Calculations on fluorite-type platinum dialuminide (Fm-3m) with EAM (force field) yield a cell volume of 202.7 Å³, a number of formula units Z of 4 and a volume per atom of 16.90 Å³.
Calculations on tetragonal BaAl4 (I4/mmm) with DFT (PBEsol) yield a cell volume V of 229.1 Å³, a number of atoms in the cell of 10 and a volume per atom of 22.91 Å³.
Calculations on tetragonal Mg2CoAg (P4/mmm) with SCAN+rVV10 (remark: doubtful: a missing or small moment may come from starting with too little spin, or none) yield a unit cell volume of 60.55 Å³ and a number of atoms in the cell of 4.
Calculations on monoclinic Ta2Pt2S5Se3 (Pm) with PBE+D3(BJ) yield a unit-cell volume (12 atoms) of 245.9 Å³.
Calculations on Eu2YAgSe4 (Cmmm) with r2SCAN meta-GGA yield a unit cell volume (Z = 2) of 427.0 Å³.
Calculations on rhombohedral Be2GaF7 (R-3) with r2SCAN meta-GGA yield a cell volume (hexagonal axes, 30 atoms) of 385.8 Å³ and a volume per atom of 12.86 Å³.
With HSE06 hybrid DFT, we obtain for rhombohedral In3AlP4 (R3m) a conventional cell volume (hexagonal axes) of 583.9 Å³ and a number of formula units Z of 3.
Calculations on trigonal Zr2Se3Te (P3m1) with rev-vdW-DF2 yield a cell volume V of 160.8 Å³, a number of formula units Z of 1 and a volume per atom of 26.81 Å³.
Calculations on antifluorite dicalcium germanide with PET-OMat-S (machine-learned potential) yield a unit cell volume of 374.8 Å³, a number of formula units Z of 4 and a volume per atom of 31.24 Å³.
Calculations on MnFe2Ni5 (C222) with MEAM (force field) yield a cell volume V of 182.6 Å³ and a number of formula units Z of 2.
With DFT (PBE), we obtain for rhombohedral Ba2N (dibarium nitride) (R-3m) a cell volume (hexagonal axes, Z = 3) of 321.5 Å³.
Calculations on orthorhombic Fr4AuBr3 (Cmmm) with DFT (PBEsol) yield a unit-cell volume (16 atoms) of 778.3 Å³.
With DFT (PBEsol), we obtain for orthorhombic CaPbZr2O6 (Pmm2) a volume of the conventional unit cell (10 atoms) of 142.5 Å³.
Calculations on trigonal CoSbAsO6 (P-31c) with r2SCAN+U yield a conventional cell volume (Z = 2) of 193.7 Å³ and a volume per atom of 10.76 Å³.
Calculations on cubic Sc3Tl (Pm-3m) with LDA+U yield a volume of the conventional unit cell (Z = 1) of 85.03 Å³.
Calculations on orthorhombic W2MoS6O3 (Cmmm) with DFT (PBEsol) yield a unit cell volume (Z = 2) of 542.6 Å³ and a volume per atom of 22.61 Å³.
With HSE06 hybrid DFT, we obtain for AgGa5S8 (P-4) a cell volume (Z = 1) of 303.8 Å³.
With r2SCAN meta-GGA, we obtain for Ga2O (P-3m1) a conventional cell volume of 47.25 Å³ and a number of formula units Z of 1.
With GFN1-xTB (tight binding), we obtain for hexagonal TiMoS4 (P-6m2) (remark: doubtful: it relaxed to a cell whose proportions differ from the given one's by over 8%) a conventional cell volume of 105.6 Å³ and a number of atoms in the cell of 6.
With r2SCAN meta-GGA, we obtain for monoclinic Na5Tl2O5 (C2/m) a cell volume of 351.1 Å³ and a number of formula units Z of 2.
Calculations on tetragonal FeH2 (iron(II) hydride) (I4/mmm) with r2SCAN meta-GGA yield a unit cell volume of 111.8 Å³ and a number of atoms in the cell of 18.
Calculations on trigonal Mo2CrNbN4 (P-3m1) with BLYP yield a unit cell volume (8 atoms) of 82.34 Å³.
With r2SCAN meta-GGA, we obtain for tetragonal Ti2TaNi (P4/mmm) a unit-cell volume of 61.97 Å³ and a number of formula units Z of 1.
Calculations on tetragonal AlTaO4 (aluminium tantalate) (P-4m2) with DFT (PBEsol) yield a unit-cell volume of 58.32 Å³, a number of atoms in the cell of 6 and a volume per atom of 9.719 Å³.